First-principles data

[r²SCAN] Ho4Ga2AlSi2 (Amm2): heat of formation = -0.8 eV/atom
[r²SCAN] TiCr3Al2C2 (P3m1), (10-10) surface, terminated by Al (out of TiCrAl), with 2 Cr (out of Cr2Al) and 2 C beneath: electron work function = 4.4 eV